First-principles data

GaInAlPSb2 (C222_1) by PET-OMAD-S (machine-learned potential) => unit cell volume (Z = 4) 657.8 Å³, volume per atom 27.41 Å³
Pd14CuAl (Amm2) by r2SCAN => unit cell volume (32 atoms) 469.4 Å³